First-principles data

| Crystal | Symmetry | Functional | Result |
|---|---|---|---|
| Lu3PdZn2In3 intermetallic | P-62m, No. 189 | r²SCAN | volume of the unit cell 188.8 Å³; number of formula units Z 1 |
| HfIr2Be intermetallic | Fm-3m, No. 225 | r²SCAN | unit-cell volume 231.7 Å³; number of atoms in the cell 16 |
| Y4ThN5 (yttrium thorium nitride) | C2/m, No. 12 | r²SCAN | unit cell volume (20 atoms) 304.8 Å³ |
| Mn2AlGaGe2 (manganese aluminum gallium germanide) | Imma, No. 74 | SOGGA | unit cell volume (24 atoms) 342.3 Å³ |